{"formula": "NaBaZrBiO6", "sg": "I-4m2, tetragonal", "xc": "MACE-MPA-0+D3(BJ) (machine-learned potential)", "cell volume V [Å³]": 295.9, "number of formula units Z": 2}
{"formula": "CuV2S4", "sg": "Fd-3m, cubic", "xc": "r2SCANh", "unit cell volume (56 atoms) [Å³]": 966.6}
{"formula": "Pb2HgF6", "sg": "P-62m, hexagonal", "xc": "r2SCAN+rVV10", "conventional cell volume [Å³]": 127.7, "number of formula units Z": 1}
{"formula": "orthorhombic Ni4Nb2O9", "sg": "Pbcn, orthorhombic", "xc": "r2SCAN+U+rVV10", "unit-cell volume [Å³]": 630.0, "number of atoms in the cell": 60}
{"formula": "GeS2", "sg": "P2_1, monoclinic", "xc": "HSE06 hybrid DFT", "unit cell volume [Å³]": 309.2, "number of formula units Z": 4}
{"formula": "Ca2CrN3", "sg": "C2/c, monoclinic", "xc": "r2SCAN meta-GGA", "conventional cell volume (Z = 8) [Å³]": 652.3}
{"formula": "Ti3TaMn2", "sg": "P4/mmm, tetragonal", "xc": "r2SCAN meta-GGA", "volume of the conventional unit cell [Å³]": 87.33, "number of formula units Z": 1}
{"formula": "GdMoN3", "sg": "Cmcm, orthorhombic", "xc": "r2SCAN meta-GGA", "cell volume (Z = 4) [Å³]": 277.5}
{"formula": "half-Heusler ScAuPb", "xc": "PET-MAD-S 1.6 (machine-learned potential)", "unit-cell volume [Å³]": 285.4, "number of formula units Z": 4}
{"formula": "CaRhFeAsP", "sg": "Imm2, orthorhombic", "xc": "PET-OMat-S (machine-learned potential)", "conventional cell volume (Z = 2) [Å³]": 166.3, "volume per atom [Å³]": 16.63}
{"formula": "Ga5N4P", "sg": "Imm2, orthorhombic", "xc": "HSE06 hybrid DFT", "unit-cell volume (20 atoms) [Å³]": 256.9}
{"formula": "BaPb3V4O12", "sg": "R-3, rhombohedral", "xc": "PBE+U", "cell volume V (hexagonal axes) [Å³]": 745.2, "number of atoms in the cell": 60, "volume per atom [Å³]": 12.42}
{"formula": "Rb2PbSe2O8", "sg": "R-3m, rhombohedral", "xc": "GGA-PBEsol", "volume of the unit cell (hexagonal axes) [Å³]": 633.0, "number of formula units Z": 3, "volume per atom [Å³]": 16.23}
{"formula": "InGaAsP", "sg": "I212121", "xc": "PET-OMat-S (machine-learned potential)", "volume of the conventional unit cell [Å³]": 400.6, "number of atoms in the cell": 16, "volume per atom [Å³]": 25.04}
{"formula": "K2UI2Br4", "sg": "C2/m, monoclinic", "xc": "r2SCAN+U", "cell volume V (Z = 2) [Å³]": 724.1}
{"formula": "Tl2TiCl6", "sg": "Fm-3m, cubic", "xc": "r2SCAN+rVV10", "unit cell volume (Z = 4) [Å³]": 915.1}
{"formula": "Sm2(CN2)3", "sg": "R-3c, rhombohedral", "xc": "HSE06 hybrid DFT", "volume of the conventional unit cell (hexagonal axes) [Å³]": 1156, "number of formula units Z": 6, "volume per atom [Å³]": 17.52}
{"formula": "La3ZnO4", "sg": "P-43m, cubic", "xc": "GGA-PBEsol", "conventional cell volume [Å³]": 175.9, "number of formula units Z": 1}
{"formula": "Ba4Y3Pb4", "sg": "P-42m, tetragonal", "xc": "GGA-PBE", "volume of the unit cell (Z = 1) [Å³]": 452.6, "volume per atom [Å³]": 41.15}
{"formula": "chalcopyrite AgAlSe2", "sg": "I-42d, tetragonal", "xc": "r2SCANh", "volume of the unit cell (Z = 4) [Å³]": 393.0}
{"formula": "TiPt5", "sg": "Cmmm", "xc": "GGA-PBEsol", "cell volume (Z = 2) [Å³]": 178.6}
{"formula": "Ag6N2O6SeS", "sg": "R3", "xc": "PBE0+SOC", "conventional cell volume (hexagonal axes, Z = 3) [Å³]": 731.7, "volume per atom [Å³]": 15.24}
{"formula": "Ru2Ge3", "sg": "P-4c2, tetragonal", "xc": "optB86b-vdW", "unit cell volume [Å³]": 307.4, "number of formula units Z": 4}
{"formula": "Li2ClF", "sg": "P4/mmm, tetragonal", "xc": "DFT-LDA", "unit cell volume (4 atoms) [Å³]": 48.12, "volume per atom [Å³]": 12.03}